Computed values

With HSE, we obtain for the silver mercury aluminum sulfide AgHg2AlS4 (I-42m) a calculated E_g^dir of 1.601 eV. Calculations on the thallium lanthanum actinium sulfide Tl2LaAcS4 (P2/m) with r²SCAN+rVV10 yield a hull distance of 30 meV atom⁻¹, an E_coh per atom of 4.86 eV per atom, a calculated density of 6.28 g cm⁻³ and a ΔE_f with SOC of -1.685 eV per atom.